Computed values

1. GdBi (Fm$\bar{3}$m): WC (remark: other calculations of this phase find no net moment) magnetic moment 6.97 μB/formula unit
2. Cs$_2$MgGeTe$_4$ (Fddd): r²SCAN+rVV10 magnetic moment 0.00 μB/formula unit
3. beta-Zn$_2$P$_2$O$_7$ (C2/m): r2SCAN meta-GGA magnetic moment 0.00 μB/formula unit
4. PaHfN$_2$ (R$\bar{3}$m): r2SCAN meta-GGA magnetic moment 0.00 μB/formula unit
5. Ta$_5$Re$_3$ (P4/mmm): r²SCAN+rVV10 magnetic moment 0.00 μB/formula unit
6. Li$_2$YCu$_2$As$_2$ (R$\bar{3}$m): DFT (PBEsol) magnetic moment 0.00 μB/formula unit
7. VHf2S3Se3 (P3m1): TASK (remark: another spin order may be lower) magnetic moment 1.05 μB/formula unit
8. TlMn$_3$GaO$_8$ (R$\bar{3}$m): r²SCAN+rVV10 magnetic moment 0.00 μB/formula unit
9. Ag$_3$MgCl$_8$ (C2/m): r²SCAN+rVV10 magnetic moment 0.00 μB/formula unit
10. Cd$_3$Y$_4$Fe$_2$ (P2/m): DFT (PBEsol) (remark: another spin order may be lower) magnetic moment 2.42 μB/formula unit
11. MnCoPt$_2$Ni$_2$ (P2/m): DFT-LDA (remark: another spin order may be lower) magnetic moment 6.73 μB/formula unit
12. Y23Fe8SbO48 (P1): r²SCAN+U (remark: the magnetic order is undecided) magnetic moment 40.0 μB/formula unit
13. SnGeSi$_2$ (P2/m): r2SCAN meta-GGA magnetic moment 0.00 μB/formula unit
14. SrO$_2$ (Pna2$_1$): rev-vdW-DF2 magnetic moment 0.00 μB/formula unit
15. Th$_5$AgIn$_2$ (I4/mcm): r2SCAN meta-GGA magnetic moment 0.00 μB/formula unit
16. Y$_8$SiTe$_7$Br$_2$ (P$\bar{1}$): r²SCAN+rVV10 magnetic moment 0.00 μB/formula unit
17. Ti2V3Co (R-3m): r2SCAN meta-GGA magnetic moment 0.00 μB/formula unit
18. VSb$_2$Te$_4$ (R$\bar{3}$m): r²SCAN+rVV10 (remark: the magnetic order is undecided) magnetic moment 3.00 μB/formula unit
19. GaAlTeS (R3m): r²SCAN+rVV10 magnetic moment 0.00 μB/formula unit
20. Ce$_5$Cu$_{19}$P$_{12}$ (P31m): r2SCAN meta-GGA magnetic moment 1.40 μB/formula unit
21. CuTe$_2$Br (P2$_1$/c): r²SCAN+rVV10 magnetic moment 0.00 μB/formula unit
22. HgNi$_5$Br$_{12}$ (C2/m): r²SCAN+U+rVV10 magnetic moment 2.00 μB/formula unit
23. Hf$_4$Mn$_3$Co (P2/m): r2SCAN meta-GGA magnetic moment 0.00 μB/formula unit
24. CsRe2O6 (Cmmm): r2SCAN meta-GGA magnetic moment 0.00 μB/formula unit
25. SrCaCr4O8 (Immm): r2SCAN meta-GGA (remark: another spin order may be lower) magnetic moment 12.00 μB/formula unit
26. ScZrCuZn (F$\bar{4}$3m): r2SCAN meta-GGA magnetic moment 1.10 μB/formula unit
27. CrMnAs (R$\bar{3}$m): r2SCAN meta-GGA magnetic moment 0.00 μB/formula unit
28. Mo$_2$CrSi$_2$ (P4/mbm): DFT (PBEsol) magnetic moment 0.00 μB/formula unit
29. TlDySe$_2$ (R$\bar{3}$m): HSE06+D3 (remark: 4f moments left out) magnetic moment 0.00 μB/formula unit
30. MgCdTe$_2$ (I$\bar{4}$2d): r²SCAN+rVV10 magnetic moment 0.00 μB/formula unit
31. VCr$_8$ (I4/mmm): r2SCAN meta-GGA magnetic moment 0.00 μB/formula unit
32. ThNpO$_2$Se$_2$ (Imma): r2SCAN meta-GGA (remark: another spin order may be lower) magnetic moment 3.0 μB/formula unit